r2SCAN+U+rVV10 run on CuAs2O6 [C2/m] finished: volume of the conventional unit cell = 176.6 Å³, number of atoms in the cell = 18